First-principles data

- AuSbF6 (P-1): r²SCAN field gradient Vzz (Sb) 17.9 ×10²¹ V/m², field gradient's asymmetry (Sb) 0.10, quadrupole coupling size (Sb) 235 MHz, highest NQR line (Sb) 70.2 MHz
- α-CuInSe2, Va_Se defect, in the growth that favours it most: r2SCAN with HSE06 band edges formation energy with Fermi level in mid gap 1.35 eV
- YPd2AgGa2 (P-3m1): r²SCAN states at the Fermi level per eV per atom of its element (Y 4d) 0.64, states at the Fermi level per eV per atom of its element (Pd 4d) 0.23, states at the Fermi level per eV per atom of its element (Ag 4d) 0.076, states at the Fermi level per eV per atom of its element (Ga 4s) 0.068, states at the Fermi level per eV per atom of its element (Ga 4p) 0.49
- sulvanite Cu3VS4 (P-43m), Si_V defect: HSE06 transition level above valence band (0/-1) 0.49 eV, transition level below conduction band (0/-1) 1.55 eV